formula; symmetry; method; result
Bi3KZn4; P4/mmm; WC; "unit cell volume 212.4 Å³; number of formula units Z 1"
GeMg3O4; R-3m; DFT (PBEsol); "unit cell volume (hexagonal axes, 24 atoms) 246.6 Å³; volume per atom 10.27 Å³"
Si5Sn3; P3m1; PET-MAD-S 1.6 (machine-learned potential); "unit cell volume (8 atoms) 201.2 Å³; volume per atom 25.14 Å³"
F4KSeTa; Cc; r2SCAN+rVV10; "unit cell volume 562.5 Å³; number of atoms in the cell 28; volume per atom 20.09 Å³"
CaO6Sb2Zr; R3; MACE-MPA-0 (machine-learned potential); "unit cell volume (hexagonal axes) 516.6 Å³; number of atoms in the cell 30"
Br3Cl3La2; P-6; DFT (PBEsol); "unit cell volume 222.2 Å³; number of atoms in the cell 8; volume per atom 27.78 Å³"
Ca2O3SSr2; Imm2; vdW-DF-C09; unit cell volume (16 atoms) 286.3 Å³
Y3CrO6; Cmc21; PBE+U; "unit cell volume (40 atoms) 533.6 Å³; volume per atom 13.34 Å³"
Cd3Zn2STe4; Cm; PET-OMAD-S (machine-learned potential); "unit cell volume 590.7 Å³; number of formula units Z 2; volume per atom 29.53 Å³"
AuPdSb; F-43m; hybrid DFT (HSE06); "unit cell volume 254.2 Å³; number of atoms in the cell 12; volume per atom 21.18 Å³"
Fe3InS2Sn; R-3m; DFT (r2SCAN); "unit cell volume (hexagonal axes) 355.7 Å³; number of formula units Z 3"
Pb3Se4Sn; Cmmm; SCAN; "unit cell volume (16 atoms) 457.6 Å³; volume per atom 28.60 Å³"
O5SbTa; I4mm; DFT (PBEsol); "unit cell volume 259.9 Å³; number of atoms in the cell 14"
ZnInSn; F-43m; MACE-MPA-0 (machine-learned potential); "unit cell volume 303.4 Å³; number of atoms in the cell 12; volume per atom 25.28 Å³"
BiNb2Ta3; Cmmm; hybrid DFT (HSE06); "unit cell volume 225.9 Å³; number of formula units Z 2"
Ag3Sn2Zr3; P4mm; DFT-LDA; "unit cell volume 154.5 Å³; number of atoms in the cell 8"
MgSe3Te2Zn4; R3m; HISS; unit cell volume (hexagonal axes, 30 atoms) 773.4 Å³
Ru4Ni3PdP4; P-43m; BEEF-vdW; "unit cell volume (Z = 1) 162.6 Å³; volume per atom 13.55 Å³"
Pt; R-3m; DFT (PBEsol); "unit cell volume (hexagonal axes, 9 atoms) 135.8 Å³; volume per atom 15.09 Å³"
Bi3Cd2KMg2; R-3m; DFT (PBEsol); "unit cell volume (hexagonal axes) 762.7 Å³; number of atoms in the cell 24"
MoO6W; P4/mmm; PET-OMat-S (machine-learned potential); "unit cell volume 113.0 Å³; number of formula units Z 1"
MgRh4Sb3Sr2; P-4m2; DFT (r2SCAN); unit cell volume (10 atoms) 214.9 Å³
nickel monosilicide (NiSi); Pmmn; DFT (PBEsol); "unit cell volume 44.93 Å³; number of atoms in the cell 4; volume per atom 11.23 Å³"
PtRbTe; P63/mmc; DFT (r2SCAN); "unit cell volume 191.6 Å³; number of formula units Z 2; volume per atom 31.93 Å³"